First-principles data

## 2H-WSSe (P63mc), sheet, 2 layers
PBE+D3(BJ) results
cleavage energy: 0.64 J/m2

## MgSn2O3 (C2/m), sheet, 2 layers
PBE+D3(BJ) results
cleavage energy: 0.41 J/m2

## 1T-TiSe2 (P-3m1), sheet, 1 layer
LDA results
cleavage energy: 0.32 J/m2

## thallium gallium disulfide (#156), 2D sheet, 2L
PBE+D3(BJ) results
cleavage energy: 0.38 J/m2

## ordered HfSe₀.₇₅S₁.₂₅ (#8), 2D sheet, 1-layer slab
SevenNet-0+D3(BJ) (machine-learned potential) results
cleavage energy: 0.42 J/m2

## Janus SnSSe (P3m1), sheet, 4 layers
PBE+D3(BJ) results
cleavage energy: 0.37 J/m2

## molybdenum sulfide selenide (#164), 2D sheet, 4L
PBE+D3(BJ) results
cleavage energy: 0.53 J/m2

## ordered GaTe₀.₂₅Se₀.₇₅ (#10), 2D sheet, 1-layer slab
SevenNet-0+D3(BJ) (machine-learned potential) results
cleavage energy: 0.31 J/m2

## BiGaCS (#160), 2D sheet, 1-layer slab
SevenNet-l3i5+D3(BJ) (machine-learned potential) results
cleavage energy: 0.36 J/m2

## 3R-WS2 (R3m), sheet, 3 layers
PBE+D3(BJ) results
cleavage energy: 0.59 J/m2

## Bi₃SbSe₃Te₃ (#6), 2D sheet, 2L
PBE+D3(BJ) results
cleavage energy: 0.43 J/m2

## titanium trisulfide (#11), 2D sheet, 1-layer slab
PET-OMAD-S+D3(BJ) (machine-learned potential) results
cleavage energy: 0.69 J/m2